Computed values

At the DFT (PBEsol) level, YNiSb in F-43m shows a cell volume of 245.7 Å³, a number of formula units Z of 4 and a volume per atom of 20.47 Å³. At the hybrid DFT (HSE06) level, Ag7Al in Fm-3m shows a unit-cell volume of 553.9 Å³, a number of formula units Z of 4 and a volume per atom of 17.31 Å³. At the DFT (PBEsol) level, MgOsO3 in R-3 (remark: doubtful) shows a unit-cell volume (hexagonal axes) of 306.8 Å³ and a number of atoms in the cell of 30. At the DFT (r2SCAN) level, W3GaC2 in P6_3/mmc shows a cell volume (Z = 2) of 148.4 Å³. At the DFT (PBE) level, Ga3PSb2 in P3m1 shows a cell volume of 321.4 Å³ and a number of formula units Z of 2. According to DFT (PBE), InGaAlSb3 in P3m1 has a unit cell volume of 191.8 Å³ and a number of formula units Z of 1. At the SevenNet-l3i5 (machine-learned potential) level, PdPtSb2 in P-3m1 shows a volume of the unit cell (4 atoms) of 85.81 Å³. According to AM05, PbB2Te4 in I422 has a volume of the unit cell (Z = 2) of 376.6 Å³. According to PET-OMat-S (machine-learned potential), SrCaPbFeO6 in F-43m has a unit cell volume (Z = 4) of 537.7 Å³. At the SevenNet-l3i5 (machine-learned potential) level, Ca3AuN in Pm-3m shows a conventional cell volume (Z = 1) of 113.7 Å³. According to hybrid DFT (HSE06), Nb5Cd in Cmmm has a unit cell volume of 218.9 Å³ and a number of atoms in the cell of 12. At the DFT (PBEsol) level, Rb3Na2I5 in Immm shows a cell volume V of 801.4 Å³ and a number of formula units Z of 2. At the DFT (r2SCAN) level, CaCoAs in P4/nmm shows a cell volume V of 113.7 Å³ and a number of atoms in the cell of 6. According to DFT (PBEsol), KInO2 in P-3m1 has a volume of the unit cell of 58.53 Å³ and a number of formula units Z of 1. According to DFT (r2SCAN), Sr2ScIrO6 in C2/m has a unit cell volume of 254.2 Å³, a number of formula units Z of 2 and a volume per atom of 12.71 Å³. According to DFT (PBEsol), In8PAs7 in R3m has a cell volume (hexagonal axes) of 1336 Å³ and a number of atoms in the cell of 48.